We ran PET-MAD-S 1.6 (machine-learned potential) on Ta2F (space group Fmmm) and found that its conventional cell volume is 192.1 Å³ and its number of formula units Z is 4.

We ran r2SCAN+rVV10 on cubic perovskite thallium manganese chloride and found that its unit cell volume is 122.3 Å³ and its number of formula units Z is 1.